Simulation summary

Q: What does DFT-r2SCAN give for orthorhombic Ga5N3SeS2 (Pmm2)?
A: The unit cell volume is 170.9 Å³, the number of atoms in the cell is 11 and the volume per atom is 15.54 Å³.